r²SCAN run on Co-Zn-Ga compound Co11ZnGa24 [I4/mmm, no. 139], isolated Zn impurity (remark: with the Zn on Ga) finished: dissolution energy of the dopant = -0.18 eV, dopant solution energy at the solubility limit = -0.09 eV, solute misfit volume ΔV = -0.3 Å^3, binding energy E_bind between a dopant atom and a vacancy = -0.09 eV
r²SCAN run on Cu-Al-Bi compound Cu24Al7Bi [Imm2, no. 44], isolated Bi impurity finished: dissolution energy of the dopant = 1.85 eV, dopant solution energy at the solubility limit = 1.85 eV, solute misfit volume ΔV = 14.4 Å^3, binding energy E_bind between a dopant atom and a vacancy = 0.55 eV